[PET-OMAD-S (machine-learned potential)] In₃P₂As (No. 31): cell volume = 315.7 Å³, number of atoms in the cell = 12
[LAK] AlIn₄As₅ (No. 160): cell volume (hexagonal axes) = 859.2 Å³, number of formula units Z = 3
[DFT-PBEsol] SnSrLi₂Te₃Se (No. 8): cell volume = 466.8 Å³, number of formula units Z = 2, volume per atom = 29.17 Å³
[MACE-MPA-0 (machine-learned potential)] ZrCaN₂O₈ (No. 147): cell volume = 137.8 Å³, number of atoms in the cell = 12, volume per atom = 11.48 Å³
[DFT-PBEsol] AlGa₂InP₄ (No. 25): cell volume = 171.4 Å³, number of atoms in the cell = 8
[r²SCAN+rVV10] Sn₂Ba₃As₄ (No. 14): cell volume = 1181 Å³, number of atoms in the cell = 36, volume per atom = 32.81 Å³
[DFT-PBEsol] W2MoGe2Si4 (C2/m): cell volume = 249.9 Å³, number of formula units Z = 2
[DFT (r2SCAN)] HfIr (Cmcm): cell volume = 142.1 Å³, number of atoms in the cell = 8, volume per atom = 17.76 Å³
[PET-OMat-S+D3(BJ) (machine-learned potential)] AlBNP (No. 156): cell volume = 45.40 Å³, number of formula units Z = 1
[r²SCAN+rVV10] KSbO3 (R-3): cell volume (hexagonal axes) = 455.1 Å³, number of atoms in the cell = 30
[vdW-DF2] AgTlSe₂ (No. 162): cell volume = 801.8 Å³, number of atoms in the cell = 24, volume per atom = 33.41 Å³
[DFT (r2SCAN)] TcTi₂Li (No. 225): cell volume (Z = 4) = 238.6 Å³